Computed values

Task: estimate the LDA result for ⅓ F + ⅓ H + ⅓ OLi on Si(111) at +3% strain.
Answer: E_grafting -0.889 eV per site and ionisation energy 3.71 eV